Simulation summary

Within PBE, SnGe₂O₃ (space group No. 139) is found to have a cell volume V (12 atoms) of 232.4 Å³.

PtAg3 (space group Pm-3m) was studied in WC, where its conventional cell volume equals 64.98 Å³ and its number of formula units Z equals 1.

Pd₄Se₃S₅ (space group No. 146) was studied in PET-OMat-S (machine-learned potential), where its volume of the unit cell (hexagonal axes) equals 674.1 Å³, its number of atoms in the cell equals 36 and its volume per atom equals 18.73 Å³.

Within PET-OMAD-S (machine-learned potential), InSbSe₄ (space group No. 12) is found to have a cell volume V of 289.4 Å³ and a number of formula units Z of 2.

Al₂SbSe (space group No. 160) was studied in r2SCAN+D4, where its unit cell volume (hexagonal axes, Z = 6) equals 655.0 Å³.

Within PBEsol, Pb₅C₃Ge₂ (space group No. 156) is found to have a unit cell volume (Z = 1) of 226.2 Å³.

Within mBEEF, Cs₂KMoF₆ (space group No. 225) is found to have a cell volume of 809.0 Å³ and a number of atoms in the cell of 40.

V2MoO6F4 (space group Fmm2) was studied in r2SCAN+rVV10, where its unit cell volume equals 679.1 Å³ and its number of atoms in the cell equals 52.

Ca₂HfP₂Br₂ (space group No. 166) was studied in r2SCAN+rVV10, where its volume of the conventional unit cell (hexagonal axes) equals 521.2 Å³ and its number of formula units Z equals 3.

MnMoO₄ (space group No. 13) was studied in LDA (remark: not the ground state), where its unit cell volume (Z = 2) equals 114.2 Å³.

Within optB86b-vdW, TaCuAl (space group No. 129) is found to have a volume of the conventional unit cell of 92.64 Å³ and a number of atoms in the cell of 6.

Within r2SCAN+rVV10, Cs6Te2BrCl (space group P4mm) is found to have a volume of the unit cell of 494.5 Å³ and a number of formula units Z of 1.

Within vdW-DF3-opt2, Zn₂Al (space group No. 139) is found to have a volume of the conventional unit cell (6 atoms) of 94.71 Å³.

Within r2SCAN, Ba3La6CoCu2 (space group P-31m) is found to have a unit cell volume (12 atoms) of 468.3 Å³.

Na₂ZrS₃ (space group No. 12) was studied in r2SCAN+D3, where its unit-cell volume (24 atoms) equals 491.8 Å³ and its volume per atom equals 20.49 Å³.

Within optB88-vdW, Cd₇S₂Se₂Te₃ (space group No. 12) is found to have a cell volume V of 713.0 Å³ and a number of atoms in the cell of 28.